Mo4NiSiB2 (I4/mcm, #140) | r²SCAN | bulk modulus B: 278 GPa
Os9Ir (R3m, #160) | r²SCAN | bulk modulus B: 423 GPa
HfNbSi (P3m1, #156) | PET-MAD-S 1.6 (machine-learned potential) | bulk modulus B: 129 GPa
ZnCd3Te3Se (R3m, #160) | LDA | bulk modulus B: 51 GPa
Na2PdP (P63/mmc) | r²SCAN | bulk modulus B: 35 GPa
NaAuTe (P6_3/mmc, #194) | GGA-PBEsol | bulk modulus B: 36 GPa
Li2SiN2 (I-42d, #122) | r²SCAN | bulk modulus B: 114 GPa
PtB (P63/mmc) | r²SCAN | bulk modulus B: 275 GPa
Li4Pd2PbSi (P-4m2, #115) | r²SCAN | bulk modulus B: 72 GPa
Mg3BiSb (C2/m, #12) | GGA-PBEsol | bulk modulus B: 42 GPa
CuAu-ordered InGaSb2, 1/1 SL | optB86b-vdW | bulk modulus B: 43 GPa
B2 RhZn | r²SCAN | bulk modulus B: 196 GPa
UMoB4 (Cmmm, #65), spin-restricted | r²SCAN | bulk modulus B: 260 GPa
TaRuNiAl (P4mm, #99) | r²SCAN | bulk modulus B: 207 GPa
LaNi2Si2 (I4/mmm, #139) | PET-OMAD-S (machine-learned potential) | bulk modulus B: 118 GPa
Al3In (Pm-3m, #221) | GGA-PBEsol | bulk modulus B: 65 GPa
BaAuAs (P6_3/mmc, #194) | PET-OMAD-S (machine-learned potential) | bulk modulus B: 57 GPa
KBi2CdO6 (P-1, #2) | r²SCAN+rVV10 | bulk modulus B: 43 GPa
Sc2AlC2 (I4/mmm, #139) | GGA-PBEsol | bulk modulus B: 137 GPa
delafossite LaCuO2 (R-3m) | GGA-PBEsol | bulk modulus B: 111 GPa; vs observed: bulk modulus 154 GPa (delafossite, powder, 298 K, 3rd-order Birch-Murnaghan fit, high-pressure XRD)
MgPd (Pm-3m, #221), same cell size and shape as MgAu | optB88-vdW | bulk modulus B: 57 GPa
WOsAl2Si2 (P4/mmm) | r²SCAN | bulk modulus B: 216 GPa
RuIr (P4/mmm, #123), same cell size and shape as NbIr | MACE-MPA-0 (machine-learned potential) | bulk modulus B: 164 GPa
WGeV (I4mm, #107) | GGA-PBEsol | bulk modulus B: 223 GPa
K2Mg2SbP (Imma, #74) | LDA | bulk modulus B: 30 GPa
MgZn3Se4 (I-42m, #121) | PET-MAD-S 1.6 (machine-learned potential) | bulk modulus B: 57 GPa
TiSiO4 (Cmmm) | MACE-MPA-0+D3(BJ) (machine-learned potential) | bulk modulus B: 263 GPa
Lu2InN3 (P-3m1, #164) | PET-MAD-S 1.6 (machine-learned potential) | bulk modulus B: 175 GPa
Pt (Fm-3m, #225) | GGA-PBEsol | bulk modulus B: 290 GPa; vs observed: bulk modulus 278.3 GPa (300 K)
hcp Zr | EAM (force field) | bulk modulus B: 97 GPa; vs observed: bulk modulus 89 GPa
MgGeN2 (R-3m) | GGA-PBEsol | bulk modulus B: 198 GPa
V2GeC MAX phase | r²SCAN | bulk modulus B: 196 GPa; vs observed: bulk modulus 165 GPa (MAX phase)